* BiLa3Se6 in Cmc2_1, No. 36: r2SCAN unit-cell volume (40 atoms) 1245 Å³
* TiHfSrBaO6 in Pmmm, No. 47: SevenNet-0 (machine-learned potential) unit cell volume (10 atoms) 136.0 Å³, volume per atom 13.60 Å³
* ordered Hf0.5Ti0.5N in P4/mmm, No. 123: r2SCAN unit cell volume (4 atoms) 42.68 Å³
* InAsTe3 in Cm, No. 8: r2SCAN cell volume V (Z = 2) 367.9 Å³